First-principles data

r²SCAN predicts that Sc6Mg6ReAu11Sn12 (space group #6) has a unit-cell volume of 808.9 Å³ and a number of formula units Z of 1. r²SCAN predicts that PtZnAl4As4 (space group #82) has a unit-cell volume (Z = 2) of 450.6 Å³. r²SCAN predicts that Mn3Rh4Te (space group #166) has a unit-cell volume (hexagonal axes, 24 atoms) of 358.3 Å³ and a volume per atom of 14.93 Å³. MACE-MPA-0 (machine-learned potential) gives Ag2SeI4 (space group #87) a unit-cell volume of 546.4 Å³ and a number of atoms in the cell of 14. GGA-PBEsol predicts that Ir4Mg2CdSi (space group #42) has a unit-cell volume of 460.6 Å³ and a number of formula units Z of 4. r²SCAN+D3(BJ) predicts that Mg6TeS5 (space group #8) has a unit-cell volume of 598.4 Å³ and a number of formula units Z of 2. SevenNet-l3i5 (machine-learned potential) predicts that Ti4CrCN4 (space group I4mm) has a unit-cell volume of 192.4 Å³ and a number of formula units Z of 2. r²SCAN+rVV10 gives Ca3Sn2As2Se2 (space group #164) a unit-cell volume of 232.8 Å³ and a number of formula units Z of 1. r²SCAN+SOC predicts that Zr3WIn2C2 (space group #156) has a unit-cell volume (Z = 1) of 138.2 Å³. r²SCAN+rVV10 gives Hg2TaBr6 (space group P-1) a unit-cell volume of 540.4 Å³ and a number of atoms in the cell of 18. r²SCAN predicts that Ba2CuSe3 (space group #71) has a unit-cell volume (12 atoms) of 363.9 Å³ and a volume per atom of 30.32 Å³. r²SCAN gives Zn5S2Te3 (space group #160) a unit-cell volume (hexagonal axes) of 746.1 Å³ and a number of formula units Z of 3. GGA-PBE predicts that Cd2MgZnS2Se2 (space group #42) has a unit-cell volume of 816.7 Å³ and a number of atoms in the cell of 32. SevenNet-0 (machine-learned potential) predicts that SrAu2Zn2 (space group I4/mmm) has a unit-cell volume (Z = 2) of 218.9 Å³. HSE predicts that CdZn3SSe3 (space group #156) has a unit-cell volume of 189.7 Å³ and a number of formula units Z of 1. PET-OMat-S (machine-learned potential) predicts that Zr2N (space group #141) has a unit-cell volume (12 atoms) of 198.2 Å³. GGA-PBEsol predicts that Y2Mn2Ga2B (space group #12) has a unit-cell volume (Z = 2) of 227.4 Å³. r²SCAN gives Ag2AlF6 (space group #14) a unit-cell volume of 252.4 Å³ and a number of atoms in the cell of 18. r²SCAN predicts that cubic Laves phase NaAu2 has a unit-cell volume of 483.1 Å³, a number of formula units Z of 8 and a volume per atom of 20.13 Å³. rMS-RPBEl predicts that Ba2HfNbO6 (space group #225) has a unit-cell volume of 573.2 Å³, a number of atoms in the cell of 40 and a volume per atom of 14.33 Å³. r²SCAN predicts that TiCr2 (space group #129) has a unit-cell volume of 86.46 Å³ and a number of atoms in the cell of 6. GGA-PBEsol gives Mg8NiRh3 (space group #12) a unit-cell volume (Z = 2) of 402.7 Å³. GGA-PBE predicts that SrSnSe2 (space group R-3m) has a unit-cell volume (hexagonal axes) of 360.1 Å³, a number of formula units Z of 3 and a volume per atom of 30.01 Å³. GGA-PBEsol gives Hf2TiZr6Ag3 (space group Cmmm) a unit-cell volume of 485.1 Å³ and a number of formula units Z of 2.